DFT results

Q: What does r2SCAN give for KPt5(CN)11 (C2)?
A: The unit cell volume is 1052 Å³ and the number of formula units Z is 2.

Task: estimate the PBE result for Li2GdIn (Fm-3m).
Answer: unit cell volume 331.2 Å³ and number of formula units Z 4

Task: estimate the r2SCAN result for La₆Zr₂₁C₂₆ (Fm-3m).
Answer: unit cell volume 3066 Å³ and number of formula units Z 4

Q: What does PBE+U give for EuHgCl4 (I41/a)?
A: The unit cell volume is 685.9 Å³ and the number of formula units Z is 4.

Task: estimate the PBEsol result for Li2PbGeSe2S2 (Fmm2).
Answer: unit cell volume (Z = 4) 689.7 Å³

Task: estimate the r2SCAN result for InGaWO₆ (P-31c).
Answer: unit cell volume 206.0 Å³ and number of atoms in the cell 18

Q: What does r2SCAN give for AgHg₂AlTe₄ (I-42m)?
A: The unit cell volume is 527.7 Å³ and the number of atoms in the cell is 16.

Task: estimate the r2SCAN result for Mg₃Al₂SiO₈ (Cm).
Answer: unit cell volume 276.6 Å³ and number of atoms in the cell 28